First-principles data

Pt₅PdSc₄ (space group #12) by r2SCAN → volume of the conventional unit cell (Z = 2) 353.4 Å³, volume per atom 17.67 Å³
PbGe₉ (space group #119) by optPBE-vdW → volume of the unit cell 519.1 Å³, number of formula units Z 2, volume per atom 25.95 Å³
Tl₇Pt₃ (space group #229) by MACE-MPA-0 (machine-learned potential) → conventional cell volume 995.2 Å³, number of formula units Z 4
MgCd₄S₅ (space group #119) by PBEsol → unit cell volume 486.5 Å³, number of formula units Z 2
Ca₅OS₄ (space group #139) by MACE-MPA-0 (machine-learned potential) → conventional cell volume (Z = 2) 435.1 Å³, volume per atom 21.75 Å³
Ta₂BaO₆ (space group #55) by SevenNet-l3i5 (machine-learned potential) → unit cell volume 258.0 Å³, number of formula units Z 2
Lu₂Ba₂O₅ (space group #46) by r2SCAN → unit cell volume (36 atoms) 640.4 Å³, volume per atom 17.79 Å³
Y₃As₂Se (space group #71) by r2SCAN → unit cell volume 292.9 Å³, number of atoms in the cell 12
PbRh₂Sc (space group #139) by r2SCAN → unit-cell volume 136.6 Å³, number of atoms in the cell 8
YScAg3 (space group Cmcm) by PBEsol → conventional cell volume (Z = 4) 402.4 Å³, volume per atom 20.12 Å³
Ba₂SbI (space group #123) by PET-OMAD-S (machine-learned potential) → conventional cell volume (Z = 1) 170.1 Å³
Sn₇Ni₆Hf₇ (space group #38) by PBE → unit cell volume 778.8 Å³, number of formula units Z 2, volume per atom 19.47 Å³